Formula; Space group; System; Theory; net magnetic moment μ [μB/atom]
La₃Ce₂PuN₆; C2/m; -; r2SCAN; 0.48
CsKMgCl₄; Pnma; -; r2SCAN; 0.00
vacancy-ordered double perovskite cesium hexaiodostannate; -; -; r²SCAN+rVV10; 0.00
Nb₂CoAl₃(101̄0) surface; P6₃/mmc; 4.4 Å thick; WC; 0.10
MnCu₈Zn₆; R3̄; -; r2SCAN; 0.29
La₂GeTe₇; Cmm2; -; vdW-DF-cx; 0.00
corundum-type Mg₄Ta₂O₉; P3̄c1; -; r2SCAN; 0.00
URhIn; P6̄2m; +0.5% equibiaxial strain in (0001); r2SCAN; 0.77